Computed values

trigonal Ca2Zn6Al [P-3m1, No. 164] by r²SCAN → average Ca Bader charge 1.34 e, average Zn Bader charge -0.47 e, average Al Bader charge 0.13 e
orthorhombic Ti3Fe4Ge4 [Immm, No. 71] by r²SCAN → average Ti Bader charge 1.37 e, average Fe Bader charge -0.03 e, average Ge Bader charge -1.00 e
ammineite (Cu(NH3)2Cl2) by r²SCAN+U+rVV10 → average Cu Bader charge 1.07 e, average N Bader charge -1.15 e, average H Bader charge 0.43 e, average Cl Bader charge -0.68 e
TiNbFeCo [F-43m] by r²SCAN → average Ti Bader charge 1.32 e, average Nb Bader charge 0.77 e, average Fe Bader charge -1.05 e, average Co Bader charge -1.04 e
monoclinic NH4(H3PO4)(H2PO4) [P21/c, No. 14] by r²SCAN+rVV10 → average N Bader charge -1.16 e, average H Bader charge 0.60 e, average P Bader charge 3.88 e, average O Bader charge -1.50 e
orthorhombic LaRu2SiC [Cmcm, No. 63] by r²SCAN → average La Bader charge 1.64 e, average Ru Bader charge -0.31 e, average Si Bader charge 0.03 e, average C Bader charge -1.06 e
tetragonal SrCu2P2 [I4/mmm, No. 139] by r²SCAN → average Sr Bader charge 1.39 e, average Cu Bader charge 0.18 e, average P Bader charge -0.88 e
orthorhombic FeNi2 [Cmcm, No. 63] by r²SCAN → average Fe Bader charge 0.43 e, average Ni Bader charge -0.21 e